Computed values

Crystal & Space group & Case & Theory & Result & observed \\
\hline
NaS6Sm2U & R3, #146 & - & r²SCAN+rVV10 shifted to the HSE06 gap & static refractive index n(0) 2.31; high-frequency dielectric constant 5.34; real refractive index (589 nm) 2.43; long-wavelength birefringence 0.018; birefringence at 589 nm 0.017; ν$_d$ 14 & - \\
LaRu$_2$In$_2$B & P4/mmm & - & r²SCAN & density of states at the Fermi level 0.31 per eV per atom & - \\
Mg$_2$VSbO$_6$ & R3 & 600 K & r²SCAN & cutoff frequency for 50% of the phonon heat transport in 100 nm grains 105 cm^-1; cutoff frequency for 90% of the phonon heat transport in 100 nm grains 302 cm^-1 & - \\
Ag$_2$InF$_5$ & Immm & - & GGA-PBEsol & lowest q = 0 optical phonon frequency ν$_{opt}$ (minus sign if imaginary) 46.24 cm^-1 & - \\
C$_2$H$_{14}$F$_4$O$_5$SeZr & P$\bar{1}$ & - & rVV10 & formation energy per atom -1.29 eV/atom & - \\
Sc$_2$SbO & Pmmn & - & r²SCAN & NN Sc–O separation 2.16 Å; NN Sc–Sb separation 2.95 Å & - \\
tau-MnAl & P4/mmm & - & r²SCAN & net spin moment 0.00 μB per atom & - \\
Heusler Co$_2$HfSn & Fm$\bar{3}$m & - & r²SCAN & maximum local moment m$_{max}$ 1.23 μB; volume magnetization μ$_{0M}$ 0.39 T; absolute DOS spin polarization at E$_F$ 100 %; FM stabilisation energy against the most favourable competing order 128 meV per magnetic atom & saturation moment per atom = 0.393 μB (Heusler) \\